| compound | symmetry | method | result |
|---|---|---|---|
| Ca2CuTeO6 | P21/c | r2SCAN | energy separation to the next valence band of the same spin 0.00 eV |
| ClCuErO₆Te₂ | P2₁/c, No. 14 | r2SCAN | energy separation to the next valence band of the same spin 0.00 eV |
| gallium neptunium tin bromide GaNpSn₂Br₈ | P2/m, No. 10 | r2SCAN+rVV10 | energy separation to the next valence band of the same spin 0.00 eV |
| thallium bismuth neptunium sulfide Tl₃Bi₃NpS₈ | R3̄m, No. 166 | r2SCAN+rVV10 | energy separation to the next valence band of the same spin 0.25 eV |
| lithium cadmium cobalt fluoride LiCdCoF₆ | C2/c, No. 15 | r2SCAN+U | energy separation to the next valence band of the same spin 0.08 eV |
| Na2AgCeCl8 | P-1 | r2SCAN+rVV10 | energy separation to the next valence band of the same spin 0.27 eV |
| Cs2CoU3O12 | R-3m | r2SCAN+U | energy separation to the next valence band of the same spin 0.02 eV |
| gasparite-(Ce) (cerous arsenate) | - | r2SCAN+U | energy separation to the next valence band of the same spin 0.00 eV; energy separation between the spin-up and spin-down valence-band maxima 2.63 eV |
| Mn₃O₈Te | P1, No. 1 | r2SCAN+U | energy separation to the next valence band of the same spin 0.36 eV |
| rubidium tin vanadium bromide RbSnVBr₆ | P312, No. 149 | r2SCAN+U+rVV10 | energy separation to the next valence band of the same spin 0.13 eV |
| rubidium cobalt platinum selenide Rb₂CoPt₂Se₄ | C2/m, No. 12 | r2SCAN+rVV10 | energy separation to the next valence band of the same spin 0.11 eV |
| sodium silver zirconium fluoride Na₂AgZrF₈ | Cmmm, No. 65 | r2SCAN | energy separation to the next valence band of the same spin 0.42 eV |